Computed values

PET-OMat-S (machine-learned potential) gives BeHg3SeTe3 in No. 160 a volume of the conventional unit cell (hexagonal axes) of 760.9 Å³ and a number of atoms in the cell of 24.

vdW-DF-cx gives ScSF in No. 129 a volume of the conventional unit cell (6 atoms) of 81.10 Å³ and a volume per atom of 13.52 Å³.

DFT-r2SCAN predicts that Sr3O(CO4) in No. 140 has a volume of the conventional unit cell of 465.5 Å³ and a number of atoms in the cell of 36.

MS2 predicts that Al2Ga2P3As in No. 38 has a volume of the conventional unit cell (16 atoms) of 334.1 Å³ and a volume per atom of 20.88 Å³.

EAM (force field) gives FeCoNi2 in No. 225 a volume of the conventional unit cell (Z = 4) of 180.7 Å³ and a volume per atom of 11.29 Å³.

DFT-r2SCAN gives Mg2Zr3Zn2 in No. 139 a volume of the conventional unit cell of 279.3 Å³ and a number of atoms in the cell of 14.

PBE+D3(BJ) predicts that α-elemental tin has a volume of the conventional unit cell (8 atoms) of 286.6 Å³.

DFT-r2SCAN gives In3AlAs3N in No. 160 a volume of the conventional unit cell (hexagonal axes, 24 atoms) of 563.6 Å³.

DFT-r2SCAN predicts that Hg4B4O8·H2O in No. 5 has a volume of the conventional unit cell (Z = 2) of 545.3 Å³ and a volume per atom of 14.35 Å³.

DFT (LDA) predicts that Sn2Ge in Fm-3m has a volume of the conventional unit cell (Z = 4) of 314.0 Å³ and a volume per atom of 26.17 Å³.

DFT-r2SCAN gives Hf3Pd2Zn3 in No. 189 a volume of the conventional unit cell (Z = 1) of 142.4 Å³.

r2SCAN50 gives Ag2HgZrTe4 in No. 121 a volume of the conventional unit cell of 538.7 Å³ and a number of atoms in the cell of 16.

DFT-PBEsol predicts that SiGa in No. 216 (remark: doubtful) has a volume of the conventional unit cell of 174.0 Å³, a number of formula units Z of 4 and a volume per atom of 21.75 Å³.

DFT-PBEsol predicts that PbRuO3Te in Amm2 has a volume of the conventional unit cell (Z = 2) of 199.9 Å³.

DFT-PBEsol predicts that SbTe4 in No. 124 has a volume of the conventional unit cell (Z = 2) of 310.9 Å³.

DFT-r2SCAN predicts that CaLaAlTiO6 in R3 has a volume of the conventional unit cell (hexagonal axes) of 332.4 Å³, a number of formula units Z of 3 and a volume per atom of 11.08 Å³.

DFT-r2SCAN gives PtGa in No. 194 a volume of the conventional unit cell (Z = 4) of 129.7 Å³.

DFT-r2SCAN gives trisilver arsenide (Ag3As) in No. 139 a volume of the conventional unit cell (8 atoms) of 142.6 Å³.

DFT-r2SCAN gives CsNb4O10 in C2/m a volume of the conventional unit cell of 505.2 Å³, a number of atoms in the cell of 30 and a volume per atom of 16.84 Å³.

r2SCAN+U gives Mn2MoF7 in No. 20 a volume of the conventional unit cell of 537.2 Å³ and a number of formula units Z of 4.

WC gives YPtMg in No. 189 a volume of the conventional unit cell of 187.6 Å³ and a number of formula units Z of 3.

HSE06+D3 predicts that VOF2 in Imm2 has a volume of the conventional unit cell of 98.64 Å³, a number of formula units Z of 2 and a volume per atom of 12.33 Å³.

r2SCAN+rVV10 gives Y2AsTe in No. 166 a volume of the conventional unit cell (hexagonal axes, 12 atoms) of 319.8 Å³.

OFR2 gives BeZnS2 in No. 115 a volume of the conventional unit cell of 66.81 Å³, a number of formula units Z of 1 and a volume per atom of 16.70 Å³.